Simulation summary

- Mg5Sn3 [Cmmm]: r²SCAN shortest Mg–Sn distance 2.84 Å
- SrCaCuGe2Si [Fmmm]: r²SCAN shortest Cu–Si distance 2.33 Å, shortest Cu–Ge distance 2.36 Å, shortest Ca–Si distance 3.26 Å, shortest Sr–Cu distance 3.26 Å
- ZnBeS2 [P3m1]: r²SCAN shortest Be–S distance 2.10 Å, shortest Zn–S distance 2.28 Å
- BaNiCuGa [R3m]: r²SCAN shortest Ni–Ga distance 2.45 Å, shortest Cu–Ga distance 2.48 Å, shortest Ba–Ni distance 3.07 Å